Simulation summary

Compound & Symmetry & Case & Method & Remark & Result \\
\hline
ScInPbBr6 & P312 & - & DFT (PBEsol) & - & elastic constant C13 11.82 GPa; elastic constant C33 15.14 GPa; elastic constant C44 6.78 GPa; Poisson's ratio (Hill average) 0.364; longitudinal speed of sound in a polycrystal 2.269 km/s; transverse speed of sound in a polycrystal 1.049 km/s \\
InAl5As3Sb3 & P3m1 & - & DFT (PBEsol) & - & elastic constant C13 32.48 GPa; elastic constant C33 114.0 GPa; elastic constant C44 27.38 GPa; Poisson's ratio (Hill average) 0.276; Vickers hardness (empirical estimate) 4.680 GPa; longitudinal speed of sound in a polycrystal 4.816 km/s \\
tetragonal MnAlSn & I4mm, tetragonal & - & HISS & - & elastic constant C13 109.5 GPa; elastic constant C33 214.2 GPa; elastic constant C44 136.0 GPa; Poisson's ratio (Hill average) 0.220; longitudinal speed of sound in a polycrystal 6.141 km/s; transverse speed of sound in a polycrystal 3.681 km/s \\
tetragonal Hf2CoIr2NiAl2 & P-4m2, tetragonal & - & DFT (PBEsol) & - & elastic constant C13 176.9 GPa; elastic constant C33 253.7 GPa; elastic constant C44 96.75 GPa; largest spin moment on one atom 1.020 μB; Poisson's ratio (Hill average) 0.352; longitudinal speed of sound in a polycrystal 4.753 km/s \\
tetragonal TiFe2Al5 & I4/mmm, tetragonal & - & DFT (PBEsol) & doubtful: it relaxed to a cell whose proportions differ from the given one's by over 8% & elastic constant C13 113.2 GPa; elastic constant C33 152.4 GPa; elastic constant C44 101.0 GPa; largest spin moment on one atom 0.678 μB; Poisson's ratio (Hill average) 0.270; longitudinal speed of sound in a polycrystal 7.166 km/s \\
tetragonal Fe4IrCoSi2 & P-4m2, tetragonal & - & DFT (PBEsol) & - & elastic constant C13 221.1 GPa; elastic constant C33 310.6 GPa; elastic constant C44 138.3 GPa; largest spin moment on one atom 2.699 μB; Poisson's ratio (Hill average) 0.333; longitudinal speed of sound in a polycrystal 6.178 km/s \\
rhombohedral ZnSc2O & R-3m, rhombohedral & on the lattice of MgSc2O & r2SCAN meta-GGA & - & elastic constant C13 21.04 GPa; elastic constant C33 81.12 GPa; elastic constant C44 36.65 GPa; Poisson's ratio (Hill average) 0.192; longitudinal speed of sound in a polycrystal 5.165 km/s; transverse speed of sound in a polycrystal 3.188 km/s \\
tetragonal WPt2Al & P4/mmm, tetragonal & - & r2SCAN meta-GGA & - & elastic constant C13 204.7 GPa; elastic constant C33 358.9 GPa; elastic constant C44 95.77 GPa; Poisson's ratio (Hill average) 0.329; longitudinal speed of sound in a polycrystal 4.832 km/s; transverse speed of sound in a polycrystal 2.442 km/s \\
tetragonal CsNa2BN2 & I4/mmm, tetragonal & - & DFT (PBEsol) & - & elastic constant C13 30.07 GPa; elastic constant C33 64.95 GPa; elastic constant C44 17.28 GPa; Poisson's ratio (Hill average) 0.290; longitudinal speed of sound in a polycrystal 4.452 km/s; transverse speed of sound in a polycrystal 2.422 km/s \\
tetragonal Pd2PtCu & P4/mmm, tetragonal & - & HSE06 hybrid DFT & - & elastic constant C13 150.9 GPa; elastic constant C33 213.3 GPa; elastic constant C44 75.12 GPa; Poisson's ratio (Hill average) 0.379; longitudinal speed of sound in a polycrystal 4.244 km/s; transverse speed of sound in a polycrystal 1.873 km/s \\
trigonal InAl2P2As & P3m1, trigonal & - & DFT (PBEsol) & - & elastic constant C13 41.18 GPa; elastic constant C33 144.8 GPa; elastic constant C44 32.50 GPa; Poisson's ratio (Hill average) 0.283; Vickers hardness (empirical estimate) 5.685 GPa; longitudinal speed of sound in a polycrystal 5.793 km/s \\
rhombohedral NbPd2Au & R-3m, rhombohedral & on the lattice of VPd2Au & DFT (PBEsol) & - & elastic constant C13 186.2 GPa; elastic constant C33 461.8 GPa; elastic constant C44 74.74 GPa; Poisson's ratio (Hill average) 0.380; longitudinal speed of sound in a polycrystal 5.066 km/s; transverse speed of sound in a polycrystal 2.233 km/s \\
rhombohedral GeHfO3 & R3m, rhombohedral & - & DFT (PBEsol) & - & elastic constant C13 86.93 GPa; elastic constant C33 131.3 GPa; elastic constant C44 44.81 GPa; Poisson's ratio (Hill average) 0.333; longitudinal speed of sound in a polycrystal 5.207 km/s; transverse speed of sound in a polycrystal 2.603 km/s \\
trigonal SrCoO6Br & P312, trigonal & - & DFT (PBEsol) & - & elastic constant C13 57.25 GPa; elastic constant C33 144.2 GPa; elastic constant C44 45.60 GPa; Poisson's ratio (Hill average) 0.287; longitudinal speed of sound in a polycrystal 6.213 km/s; transverse speed of sound in a polycrystal 3.396 km/s \\
tetragonal RbLiS & P4/nmm, tetragonal & - & DFT (PBEsol) & - & elastic constant C13 17.95 GPa; elastic constant C33 39.09 GPa; elastic constant C44 13.66 GPa; Poisson's ratio (Hill average) 0.244; longitudinal speed of sound in a polycrystal 4.054 km/s; transverse speed of sound in a polycrystal 2.360 km/s \\
trigonal MgZn2F6 & P-31m, trigonal & - & vdW-DF-cx & - & elastic constant C13 76.73 GPa; elastic constant C33 114.0 GPa; elastic constant C44 56.06 GPa; Poisson's ratio (Hill average) 0.318; longitudinal speed of sound in a polycrystal 5.916 km/s; transverse speed of sound in a polycrystal 3.057 km/s \\